DFT results

crystal	space group	expt.	theory	result
monoclinic UAg3I2F6	C2/m	-	r²SCAN+U	distance to the convex hull 16 meV atom⁻¹; mass density 5.77 g/cm^3
CsK2PdO2	Pnnm	-	r²SCAN+rVV10	distance to the convex hull 60 meV atom⁻¹; cohesive energy per atom 3.18 eV per atom; mass density 4.08 g/cm^3
ZrSn2Se4	Pbam	-	r²SCAN+rVV10	distance to the convex hull 38 meV atom⁻¹; cohesive energy per atom 4.30 eV per atom; mass density 5.37 g/cm^3; formation energy with SOC -0.904 eV per atom
triclinic C16H16N2O3	P-1	-	r²SCAN+rVV10	distance to the convex hull 184 meV atom⁻¹; cohesive energy per atom 5.03 eV per atom; mass density 1.50 g/cm^3
NaCa2PuF8	I4/mmm	-	r²SCAN+U	distance to the convex hull 6 meV atom⁻¹; mass density 4.97 g/cm^3
monoclinic C5H12BaCl2O11P2	C2/m	-	r²SCAN+rVV10	distance to the convex hull 195 meV atom⁻¹; cohesive energy per atom 4.51 eV per atom; mass density 2.33 g/cm^3
monoclinic MnPO4·H2O	C2/c	-	r²SCAN+U	distance to the convex hull 0.0 meV atom⁻¹; mass density 3.13 g/cm^3
orthorhombic Au2CsSbSe4	I222	-	r²SCAN+rVV10	distance to the convex hull 60 meV atom⁻¹; cohesive energy per atom 3.16 eV per atom; mass density 6.17 g/cm^3; formation energy with SOC -0.396 eV per atom
Fe4O3F5	Cmcm	-	r²SCAN+U	distance to the convex hull 38 meV atom⁻¹; mass density 4.50 g/cm^3
monoclinic CsAcHfS4 (cesium actinium hafnium sulfide)	P21/m	-	r²SCAN+rVV10	distance to the convex hull 106 meV atom⁻¹; cohesive energy per atom 5.36 eV per atom; mass density 4.88 g/cm^3; formation energy with SOC -1.984 eV per atom
tetragonal Tl3Zn2F7 (thallium zinc fluoride)	I4/mmm	-	r2SCAN	distance to the convex hull 0.0 meV atom⁻¹; cohesive energy per atom 3.55 eV per atom; mass density 7.76 g/cm^3; formation energy with SOC -2.225 eV per atom
mohrite ((NH4)2Fe(SO4)2·6H2O)	-	density = 1860 kg/m³ (293 K)	r²SCAN+U+rVV10	distance to the convex hull 0.0 meV atom⁻¹; mass density 1.96 g/cm^3
triclinic BaCo2(AsO4)2 (BCAO)	P-1	-	r²SCAN+U	distance to the convex hull 72 meV atom⁻¹; mass density 4.97 g/cm^3
CsNa(SH)2	I4/m	-	r2SCAN	distance to the convex hull 13 meV atom⁻¹; cohesive energy per atom 2.92 eV per atom; mass density 2.62 g/cm^3
monoclinic FeZnRb4Cs2O5	Cm	-	r²SCAN+U	distance to the convex hull 0.0 meV atom⁻¹; mass density 4.47 g/cm^3
orthorhombic Y2BiF11 (yttrium bismuth fluoride)	Ibam	-	r2SCAN	distance to the convex hull 73 meV atom⁻¹; cohesive energy per atom 4.76 eV per atom; mass density 4.56 g/cm^3; formation energy with SOC -3.283 eV per atom